DFT results

| formula | space group | functional | remark | total spin moment [μB per formula unit] |
|---|---|---|---|---|
| trigonal LiNi₃Zn₂ | P3̄m1, no. 164 | r2SCAN meta-GGA | - | 0.00 |
| monoclinic Ba₂Ru₃Ga₈ | C2/m, no. 12 | SCAN | - | 0.00 |
| tetragonal TlFeNbO₄ | P4₃22, no. 95 | PBE+U | another spin order may be lower | 4.00 |
| Lu6MnSb2 | P-62m | r2SCAN meta-GGA | - | 0.59 |
| trigonal MgZnGa₂S₅ | P3m1, no. 156 | HSE06 hybrid DFT | - | 0.00 |
| monoclinic MnZr₂O₆ | C2/m, no. 12 | r2SCAN+U | - | 3.00 |
| monoclinic V(OH)Cl·2H₂O | Cm, no. 8 | r2SCAN+rVV10 | - | 0.00 |
| orthorhombic Ba₄Ni₃CoS₈ | Amm2, no. 38 | r2SCAN meta-GGA | - | 0.00 |